Calculated properties

[GGA-PBE] V2ScBSi [Cmcm, orthorhombic]: total magnetic moment per formula unit = 0.00 μ_B
[GGA-PBE] Sr6PdPt [Fm-3m]: total magnetic moment per formula unit = 0.00 μ_B
[r²SCAN] intermetallic Hf3Ti3OsBi2 [P-62m, hexagonal]: total magnetic moment per formula unit = 0.00 μ_B
[r²SCAN] intermetallic LaPdIn [P-62m, hexagonal]: total magnetic moment per formula unit = 0.00 μ_B
[HSE] MnCu4TeSe3 [Cm, monoclinic] (remark: another spin order may be lower): total magnetic moment per formula unit = 3.13 μ_B
[r²SCAN+rVV10] hexagonal GaTe [P63/mmc]: total magnetic moment per formula unit = 0.00 μ_B
[r²SCAN] intermetallic Ta3Ru4In2 [I4/mmm, tetragonal] (remark: the magnetic order is undecided): total magnetic moment per formula unit = 0.19 μ_B
[LDA+SOC] intermetallic ScTiFe4 [F-43m, cubic] (remark: doubtful): total magnetic moment per formula unit = 5.54 μ_B